Simulation summary

| Formula | Space group | Case | Theory | Result |
|---|---|---|---|---|
| LaYO₃ (lanthanum yttriate) | Ibca, no. 73 | electron carriers | HSE06 with spin–orbit coupling | S (900 K, doping 1e+18 cm⁻³) -577 uV/K; S (900 K, doping 1e+19 cm⁻³) -380 uV/K; S (900 K, doping 1e+20 cm⁻³) -196 uV/K; S (900 K, doping 1e+21 cm⁻³) -70 uV/K |
| Ba2TiO4 | P21/c | electrons | r²SCAN with spin–orbit coupling | S (900 K, doping 1e+18 cm⁻³) -751 uV/K; S (900 K, doping 1e+19 cm⁻³) -553 uV/K; S (900 K, doping 1e+20 cm⁻³) -358 uV/K; S (900 K, doping 1e+21 cm⁻³) -179 uV/K |
| Ia-3 Y2O3(110) on F-43m AlP(110) | - | - | r²SCAN+rVV10 | work of interfacial separation 2.12 J/m2; minimum interfacial distance 1.78 Å; interface dipole (ID) -2.96 eV |
| cubic Li(110)/rhombohedral Bi(0001) stack | - | - | r²SCAN+rVV10 | work of interfacial separation 0.860 J/m2; minimum interfacial distance 2.73 Å; contact potential difference Φ(Li) − Φ(Bi) -0.923 eV |
| Co2TiSi2 | I4/mmm | - | PET-OMat-S (machine-learned potential) | E_f -0.61 eV atom⁻¹ |
| Fe₂Mn₂V₂GeSi₄ | Ibam, no. 72 | double counting: fixed, kelvin: 600 | PBEsol+DMFT at 600 K with a fixed double counting | proportion of states on the magnetic ions at the poorer edge of the DMFT band gap, defined as 0 if the gap is absent or set by a broad band 0.00 % |
| C14H8ClCuN4 | P2/c | - | r²SCAN+rVV10 | mass density 1.96 g/cm^3 |
| Au(111)/LaAlO₃(101̄0) (rhombohedral perovskite structure) | - | - | r²SCAN+rVV10 | vertical distance across the interface 1.93 Å |
| rutile-type vanadium difluoride | - | at 300 K | r²SCAN+U | lattice thermal conductivity along the a axis 11 W/m-K; lattice thermal conductivity along [010] 11 W/m-K; lattice part of the thermal conductivity along c 19 W/m-K |
| SnInSb₂ | Cmmm, no. 65 | - | AM05 | theoretical energy band gap 0.00 eV |
| AuPS₄ | P1̄, no. 2 | - | r²SCAN+rVV10 | stiffness coefficient c11 25.1 GPa; stiffness coefficient c12 12.8 GPa; stiffness coefficient c13 13.7 GPa; stiffness coefficient c22 37.1 GPa; stiffness coefficient c23 21.3 GPa; stiffness coefficient c33 34.2 GPa |
| Ca3LaNi2Co2N4 | Cmm2 | - | DFT (r2SCAN) | shear modulus 54 GPa; modulus of elasticity 138 GPa |